Computed values

Formula; Space group; Case; Functional; Result
Cd2GeSe4; I-4; -; r²SCAN+rVV10; "conduction-band density-of-states effective mass 0.15 m0; NC (300 K) 1.4e+18 cm⁻³; energy separation to the next conduction band 1.41 eV; hole mass 0.72 m0; mdh* 1.9 m0; effective valence band density of states (300 K) 6.6e+19 cm⁻³"
Ta2Si3C5; P3m1, no. 156; -1.5% uniaxial strain along [0001]; HSE06 hybrid DFT; mean atomic volume 11.7 A^3/atom
IrSbS; Pca2_1, no. 29; -; HSE06 hybrid DFT; computed energy band gap 1.82 eV
YZn5; P6/mmm, no. 191; -; r2SCAN meta-GGA; "phonon cutoff frequency 270 1/cm; DOS-weighted average phonon frequency ωav 141 1/cm; Debye temperature from the mean lattice vibrational frequency 270 K; width of the largest phonon bandgap 0 1/cm; vibrational energy at 0 K 26.1 meV/atom; specific heat cv at 298 K 0.345 J/g·K"
Mg2FePtO6; R3, no. 146; -; HSE06 hybrid DFT; computed energy band gap 1.28 eV
ZnAl6Si2(100) surface; C2/m, no. 12; -; r²SCAN+rVV10; surface energy per unit area 1.04 J m⁻²
Na2LiAs; P6_3/mmc, no. 194; -; r2SCAN meta-GGA; "energy above hull (E_hull) 0.0 meV/atom; cohesive energy per atom 2.30 eV/atom; mass density 2.47 g/cm3"
HfS2 (hafnium disulphide); R-3m, no. 166; Fe_{Hf}; r²SCAN+rVV10 with HSE06 band edges; "zero-phonon line for electron capture in charge state +1 1.43 eV; Franck-Condon shift dFC for capture of an electron by a center of charge +1 0.30 eV; mean energy of the phonons coupled to electron capture by a center of charge +1 27 meV; lower bound to the Huang-Rhys S factor for electron capture at a centre in charge state +1 10.9; classical electron capture barrier ΔEb (initial charge +1) 1.07 eV; peak photon energy emitted if electron capture by the +1 charge state is radiative 1.13 eV"
Ca2ZnAl7; P-4m2; -; r2SCAN meta-GGA; "Im ε_inter at ħω = 3 eV 21; Im ε_inter at ħω = 5 eV 4.0"
half-Heusler HoPtBi; -; -; r2SCAN meta-GGA; "reflectivity (450 nm) 53 %; reflectivity (550 nm) 49 %; reflectivity (633 nm) 49 %; reflectivity (650 nm) 49 %"
Sr2SnGeO6; C2/m; on the lattice of Sr2SnRuO6; r²SCAN-L; computed energy band gap 1.12 eV
BaTeS3; Pna2_1, no. 33; -; r²SCAN+rVV10; "conduction-band density-of-states effective mass 0.61 m0; NC (300 K) 1.2e+19 cm⁻³; energy separation to the next conduction band 0.06 eV; hole mass 0.49 m0; mdh* 0.52 m0; effective valence band density of states (300 K) 9.5e+18 cm⁻³"
CdZnSn2Sb4; Ama2; -; MACE-MPA-0 (machine-learned potential); θD from elastic constants 141.5 K
rhombohedral CdCl2(0001)/β-KBiS2(11-20) interface; -; -; r²SCAN+rVV10; "interface separation energy 0.201 J m⁻²; shortest distance across the interface 3.15 Å; interfacial dipole shift 0.0389 eV"
Y4BiPTe2; P2/m, no. 10; -; r²SCAN+rVV10; "Im ε_inter at ħω = 0.5 eV 14; Im ε_inter at ħω = 0.75 eV 5.9; Im ε_inter at ħω = 1 eV 5.1; Im ε_inter at ħω = 1.25 eV 5.7; Im ε_inter at ħω = 1.5 eV 5.8; Im ε_inter at ħω = 2 eV 6.2"
TaNi9Sb2; P4/mmm, no. 123; -; r2SCAN meta-GGA; "number of electrons in occupied 5p states per Sb atom 3.6; occupied Sb 5p band centre relative to EF -5.39 eV"
Sr2CuZn4Ge3; P-4m2, no. 115; -; r2SCAN meta-GGA; "Cu quadrupolar coupling constant CQ (absolute value) 6.06 MHz; highest Cu NQR frequency 3.03 MHz"
Y4HfZrP6; Cmmm, no. 65; -; HSE06 hybrid DFT; mean atomic volume 20.8 A^3/atom
LaSn2Te4; Cmcm, no. 63; -; r²SCAN+rVV10; DOS at the Fermi level (SOC included) 0.48 per eV per atom
CaSiF6 (calcium silicofluoride); R-3, no. 148; -; HSE06+BSE; "binding energy of the first direct exciton 2.167 eV; first bright exciton energy EX 8.598 eV; refractive index n at 589 nm with electron-hole interaction 1.441"
HgZnSTe; R3m, no. 160; -; DFT (PBEsol); formation energy per atom -0.31 eV/atom
CaGa2O(BO3)2; R32, no. 155; -; r2SCAN meta-GGA; "Vzz at the Ca nucleus -3.69 ×10²¹ V/m²; Ca quadrupolar asymmetry parameter ηQ 0.00; Ca quadrupolar coupling constant CQ (absolute value) 3.64 MHz; highest Ca NQR frequency 0.780 MHz; Vzz at the Ga nucleus -7.95 ×10²¹ V/m²; Ga quadrupolar asymmetry parameter ηQ 0.00"
half-Heusler LiAlGe; -; -; DFT (PBEsol); "νH 0.162; longitudinal sound speed in the polycrystalline material 6.225 km s⁻¹; transverse wave speed cT in a polycrystalline solid 3.952 km s⁻¹; θD from elastic constants 497.4 K"
AuAsSe4; P-1, no. 2; -; r²SCAN+rVV10; "second-order elastic constant C45 -11.3 GPa; second-order elastic constant C46 -8.1 GPa; second-order elastic constant C56 10.6 GPa"